Computed values

With PBEsol, we obtain for orthorhombic ordered W0.5Mo0.5IrCo2 (Amm2, #38) (-0.5% biaxial strain parallel to (001)) a longest Ir bond length in the first coordination shell of 2.692 angstrom and a perpendicular strain ε_⊥ along the (001) normal of 0.382 %.